Calculated properties

| formula | symmetry | functional | result |
|---|---|---|---|
| Hf4CoNi | I422 | r2SCAN meta-GGA | unit-cell volume 214.8 Å³; number of atoms in the cell 12 |
| LaTaCuSi | Cmmm | r2SCAN meta-GGA | unit-cell volume 326.1 Å³; number of formula units Z 4; volume per atom 20.38 Å³ |
| Cu₂Ni₃SbO₈ | R3̄m | DFT (PBEsol) | unit-cell volume (hexagonal axes) 432.7 Å³; number of atoms in the cell 42 |
| Y₄Sc₃AlN₈ | P2/m | PET-OMat-S (machine-learned potential) | unit-cell volume 204.4 Å³; number of formula units Z 1 |
| NaSr₂AcTe₂Se₂ | P2/m | DFT (PBEsol) | unit-cell volume (Z = 1) 260.7 Å³ |
| YIrW₃O₁₂ | R3̄ | r2SCAN meta-GGA | unit-cell volume (hexagonal axes, Z = 6) 2006 Å³; volume per atom 19.67 Å³ |
| Ni₂CuAl₄ | R3̄m | MACE-MPA-0 (machine-learned potential) | unit-cell volume (hexagonal axes, 21 atoms) 321.5 Å³ |
| Ti₂TaPd₃Ge₃ | Amm2 | DFT-LDA | unit-cell volume 269.9 Å³; number of formula units Z 2 |
| KFeS₃ | R3̄m | DFT (PBEsol) | unit-cell volume (hexagonal axes) 624.5 Å³; number of atoms in the cell 30 |
| TlK₄CuO₂S | P4/mmm | DFT (PBEsol) | unit-cell volume (Z = 1) 236.9 Å³ |
| Ge3C | P-4m2 | DFT (PBE) | unit-cell volume 70.38 Å³; number of formula units Z 1 |
| Sr₄SnPbO₈ | C2/m | r2SCAN meta-GGA | unit-cell volume (28 atoms) 434.3 Å³ |
| PbSi₂CGe₂ | Cm | r2SCAN meta-GGA | unit-cell volume 481.1 Å³; number of atoms in the cell 24 |
| rutile-type WO₂ | - | SCAN+rVV10 | unit-cell volume 65.75 Å³; number of formula units Z 2; volume per atom 10.96 Å³ |
| Ca3Te2Se | Immm | SevenNet-l3i5 (machine-learned potential) | unit-cell volume 366.8 Å³; number of atoms in the cell 12 |
| rock-salt EuS | Fm-3m | r2SCANh | unit-cell volume 208.9 Å³; number of formula units Z 4 |